Simulation summary

alpha-MnSO₄; DFT (PBE); unit cell volume (Z = 4) 302.4 Å³
Mg2 O5 Zn3 in R3m; PBEsol+D3; unit cell volume (hexagonal axes) 353.0 Å³; number of formula units Z 3
Ag2 Al9 La3 in Immm; r2SCAN meta-GGA; unit cell volume (Z = 2) 590.8 Å³; volume per atom 21.10 Å³
Ge2 Li1 N3 in Imm2; r2SCAN meta-GGA; unit cell volume (Z = 2) 131.6 Å³